{"compound": "Co3P", "space_group": "I-4", "system": "on the lattice of Mn3P", "method": "HSE06 hybrid DFT", "DOS near EF (about ±0.4 eV) [states/eV per atom]": 0.223, "degree of spin polarisation around EF [%]": -6.58, "highest spin moment of any atom [Bohr magnetons]": 1.956}
{"compound": "tetragonal ordered Mn3Ga0.5Al0.5", "space_group": "P4/mmm", "method": "r2SCAN meta-GGA", "Bader volume averaged over Mn sites [Å3]": 14.1, "Bader volume averaged over Ga sites [Å3]": 16.6, "Bader volume averaged over Al sites [Å3]": 12.0}
{"compound": "Ba2CuGe3", "space_group": "Fmmm", "method": "r2SCAN meta-GGA", "minimum Cu–Ge interatomic distance [angstrom]": 2.42, "minimum Ba–Ge interatomic distance [angstrom]": 3.49}
{"compound": "trigonal F6 Sn1 Sr1 Zn1", "space_group": "P312", "method": "r2SCAN meta-GGA", "zz component of the Sr electric-field-gradient tensor in its principal axis system [×10²¹ V/m²]": 7.85, "strontium electric field gradient (EFG) asymmetry parameter": 0.00, "absolute value of the nuclear quadrupole coupling constant of strontium [MHz]": 57.9, "position of the highest-frequency peak in the strontium NQR spectrum [MHz]": 9.65, "zz component of the Zn electric-field-gradient tensor in its principal axis system [×10²¹ V/m²]": 0.38, "zinc electric field gradient (EFG) asymmetry parameter": 0.00}
{"compound": "Ni(111) bonded to Ca-terminated CaZrO3(010)", "method": "r2SCAN+rVV10", "remark": "this method failed a lab check: a work of adhesion's change between two substrates", "interface separation energy [J/m2]": 1.46, "work of adhesion (capped at twice the metal surface energy) [J/m2]": 1.46, "θc [degrees]": 114}
{"compound": "tetragonal B2 Hf2 Sc1", "space_group": "P4/mbm", "method": "r2SCAN meta-GGA", "volume [Å³/atom]": 14.5}
{"compound": "triclinic B1 La3 O3 S3", "space_group": "P-1", "method": "r2SCAN meta-GGA", "single-axis rms displacement u_rms (La, 0 K) [angstrom]": 0.035, "single-axis rms displacement u_rms (B, 0 K) [angstrom]": 0.054, "single-axis rms displacement u_rms (O, 0 K) [angstrom]": 0.061, "single-axis rms displacement u_rms (S, 0 K) [angstrom]": 0.052}
{"compound": "NaTlPuBr6", "space_group": "P-31c", "method": "r2SCAN+rVV10", "E_f [eV per atom]": -1.49}
{"compound": "monoclinic Br1 S2 Sb1 Sn1", "space_group": "P21/m", "system": "119Sn Mössbauer resonance", "method": "r2SCAN+rVV10", "chemical isomer shift of tin relative to SnO2 or CaSnO3 [mm/s]": 3.24, "Sn Mössbauer ΔEQ [mm/s]": 1.63, "zz component of the Sn electric-field-gradient tensor in its principal axis system [×10²¹ V/m²]": -18.7, "tin electric field gradient (EFG) asymmetry parameter": 0.56}
{"compound": "trigonal Cl8 K3 Li1 Mg2", "space_group": "P-3m1", "method": "r2SCAN+rVV10 shifted to the HSE06 gap", "refractive index n (λ → ∞)": 1.59, "ε_inf": 2.53, "refractive index at a wavelength of 589 nm": 1.61, "double refraction at long wavelengths": 0.016, "birefringence Δn at 589 nm": 0.016, "Vd": 50}
{"compound": "monoclinic Ge1 Na1 Sc1 Te3", "space_group": "P21/m", "method": "r2SCAN+rVV10", "calculated smallest direct band-gap energy Eg,dir [eV]": 0.85, "calculated band gap with SOC [eV]": 0.73}
{"compound": "hexagonal Mn1 Nb2 Si3", "space_group": "P63/mmc", "method": "r2SCAN meta-GGA", "unscreened intraband plasma energy [eV]": 2.68, "lowest bare plasma energy over all polarisations [eV]": 2.59, "lowest plasmon frequency [eV]": 21.15, "solar absorptance of an opaque sample [%]": 44, "visible light transmittance of a 10 nm film [%]": 17, "spectral extent of optical hyperbolicity [eV]": 0.00}